Calculated properties

AsCoMnO6 (C2/c) | r²SCAN+U | average on-site force constant of Co 182 N/m | average on-site force constant of Mn 504 N/m | average on-site force constant of As 497 N/m | average on-site force constant of O 257 N/m
Cu2ScY (Amm2) | r²SCAN | ε′(633 nm) -9.9 | optical dielectric constant (imaginary part, 633 nm) 11
amorphous In–Ge–Te (12 at.% In, 38 at.% Ge and 50 at.% Te) | r²SCAN+rVV10 (remark: a learned potential made the glass; its conductivities tend to be high) | amorphous limit of thermal conductivity (Cahill–Pohl) at room temperature 0.31 W/mK | high-temperature amorphous limit of thermal conductivity (Cahill–Pohl) 0.31 W/mK | longitudinal speed of sound 2.64 km s⁻¹ | shear wave velocity 1.47 km s⁻¹
B4BiAsSb2 (Amm2), -1.6% biaxial strain in the (001) plane | evGW0@r²SCAN | theoretical electronic band gap 0.8 eV
La2AuAs2O (C2/m) | r²SCAN+SOC | r2SCAN+SOC band gap 0.12 eV
HoScO2Se (P21/m) | r²SCAN | average electron effective mass 0.80 m_e
HfNaO6SbSr (F-43m) | r²SCAN shifted to the HSE06 gap | direct absorption onset at α = 10 μm⁻¹ 6.71 eV | 589 nm absorption coefficient due to k-conserving transitions 0.00 per μm | ideal solar cell efficiency for a 0.5 μm thick absorber with direct absorption only 0.0 %
MgPt4Zn8 (I4/mmm) | r²SCAN | ε′(633 nm) -9.6 | optical dielectric constant (imaginary part, 633 nm) 8.2
Rb2Se4Te (C2/m) | r²SCAN+rVV10 and r²SCAN | position of the strongest infrared absorption band 97 cm-1 | integrated intensity of the strongest infrared absorption band 427 km/mol | sum of infrared (IR) band intensities 925 km/mol | maximum polar LO phonon wavenumber 256 cm-1
FeGaLiNb (F-43m), j: 0.4, double counting: fixed, bands: r2scan, kelvin: 600 | r²SCAN+DMFT at 600 K with J = 0.4 eV and a fixed double counting, paramagnetic | paramagnetic DMFT band gap 0.0 eV | correlation-induced mass enhancement calculated with DMFT 1.43 | DMFT electronic specific heat coefficient per formula unit 13.5 mJ/(mol K²) | largest long-lived local moment along one axis in paramagnetic DMFT 0.44 Bohr magnetons | largest equal-time local moment ⟨m_z²⟩^(1/2) from dynamical mean-field theory (DMFT) 1.70 Bohr magnetons
orthorhombic YGe3 (010) deposited on cubic CdS (110) | r²SCAN+rVV10 with HSE06 band edges (remark: this method failed a lab check: a barrier's change between two metals on one substrate) | n-type Schottky barrier height 0.0665 eV | p-type Schottky barrier height 2.04 eV
Ag3AsSe4 (P-43m) | r²SCAN+rVV10 | bare plasma frequency ω_pl 1.65 eV | √⟨v_F²⟩ 2.82 ×10⁵ m/s | ρ_0 × λ 62.3 ×10⁻¹⁶ Ω m²
Cl6CrCs2Sr (I4/mmm) | HSE | theoretical minimum vertical gap between the valence and conduction bands 3.14 eV
FFeO4Sr3 (I4/mcm) | r²SCAN+U shifted to the HSE06 gap | direct absorption onset at α = 1 μm⁻¹ 4.59 eV | theoretical absorption onset energy minus bandgap 0.13 eV | direct absorption onset at α = 10 μm⁻¹ 5.19 eV | 589 nm absorption coefficient due to k-conserving transitions 0.00 per μm | ideal solar cell efficiency for a 0.5 μm thick absorber with direct absorption only 0.0 %
InS6ScY2 (R3), Mn_{Sc} center, under the most favorable growth conditions for the defect | r²SCAN with HSE06 band edges | defect formation energy of the -1 charge state for E_F at the valence band edge 1.67 eV
Mg5Zn4Al4 (I4/m) | r²SCAN | bulk modulus K 62 GPa